Simulation summary

formula & symmetry & method & electronic heat capacity coefficient γ [mJ/(mol K²)] \\
\hline
TiNbAl$_6$ & P4/mmm, tetragonal & PBEsol+DMFT & 12.840 \\